Simulation summary

When Cs2PuV3F12 (C2/m, No. 12) is calculated with r2SCAN+U, the minimum vanadium–fluorine bond distance d_min is 1.99 Å, the minimum plutonium–fluorine bond distance d_min is 2.27 Å and the minimum cesium–fluorine bond distance d_min is 3.08 Å.

We ran r2SCAN+U on bismuth manganite (Cc, No. 9) and found that its minimum manganese–oxygen bond distance d_min is 1.94 Å and its minimum bismuth–oxygen bond distance d_min is 2.30 Å.

When PuICl (P3m1, No. 156) is calculated with r2SCAN+rVV10, the minimum plutonium–chlorine bond distance d_min is 2.83 Å and the minimum plutonium–iodine bond distance d_min is 3.15 Å.

When ScMgRuPd (P4mm) is calculated with r2SCAN meta-GGA, the minimum scandium–ruthenium bond distance d_min is 2.70 Å, the minimum magnesium–ruthenium bond distance d_min is 2.74 Å and the minimum magnesium–palladium bond distance d_min is 2.75 Å.

When Zr2Fe2Zn (Immm, No. 71) is calculated with r2SCAN meta-GGA, the shortest Fe–Fe bond length is 2.25 Å, the minimum iron–zinc bond distance d_min is 2.52 Å and the minimum zirconium–iron bond distance d_min is 2.75 Å.

When LaRh2Ga3 (P6/mmm, No. 191) is calculated with r2SCAN meta-GGA, the minimum rhodium–gallium bond distance d_min is 2.60 Å and the minimum lanthanum–rhodium bond distance d_min is 3.17 Å.

We ran r2SCAN meta-GGA on Cu2Mg3(PO4)3 (C2/c, No. 15) and found that its minimum phosphorus–oxygen bond distance d_min is 1.53 Å, its minimum copper–oxygen bond distance d_min is 1.88 Å and its minimum magnesium–oxygen bond distance d_min is 2.01 Å.

When Co2P2O7 (P21/c) is calculated with r2SCAN+U, the minimum phosphorus–oxygen bond distance d_min is 1.52 Å and the minimum cobalt–oxygen bond distance d_min is 2.03 Å.

When Sc2TiRu2 (Cmmm, No. 65) is calculated with r2SCAN meta-GGA, the minimum titanium–ruthenium bond distance d_min is 2.67 Å and the minimum scandium–ruthenium bond distance d_min is 2.73 Å.

We ran r2SCAN meta-GGA on Pd2OF2 (I41/amd) and found that its minimum palladium–oxygen bond distance d_min is 1.99 Å and its minimum palladium–fluorine bond distance d_min is 2.03 Å.

When ScFeRuP2 (I-4m2) is calculated with r2SCAN meta-GGA, the minimum iron–phosphorus bond distance d_min is 2.25 Å, the minimum ruthenium–phosphorus bond distance d_min is 2.25 Å and the minimum scandium–phosphorus bond distance d_min is 2.96 Å.

We ran r2SCAN meta-GGA on Rb2PbNb2O7 (Imm2, No. 44) and found that its minimum niobium–oxygen bond distance d_min is 1.83 Å, its minimum lead–oxygen bond distance d_min is 2.48 Å and its minimum rubidium–oxygen bond distance d_min is 2.85 Å.